We ran r²SCAN+rVV10 on a-La0.56Al0.44O0.913N0.391 (remark: a learned potential made the glass) and found that its mass density (ρ) is 5.266 g cm⁻³, its tensile modulus is 96.478 GPa, its mean cationic coordination number ⟨CN⟩ is 5.370, its mean bond length is 2.287 Å and its energy of formation from the elements is -2.835 eV/atom.